Q: What does HSE06 give for YSc(BO₃)₂ (#148)?
A: The electronic permittivity is 3.22, the refractive index is 1.79, the birefringence is 0.084, the reflectance below the gap is 0.081 and the electronic polarisability is 11.1 Å³ per formula unit.

Q: What does r2SCAN give for Cu₃MgScSe₄ (#215)?
A: The electronic permittivity is 6.69, the ionic permittivity is 2.61, the refractive index is 2.59, the birefringence is 0.000, the reflectance below the gap is 0.196 and the electronic polarisability is 30.7 Å³ per formula unit.